When WCrO4 in Cmmm, orthorhombic is calculated with r2SCAN+U, the volume at 300 K is 10.77 Å³/atom, the density at 300 K is 7.71 g/cm³, the static bulk modulus is 242 GPa, the bulk modulus at 0 K is 236 GPa, the bulk modulus at 300 K is 235 GPa and the heat capacity at constant pressure at 300 K is 108.6 J/(mol K).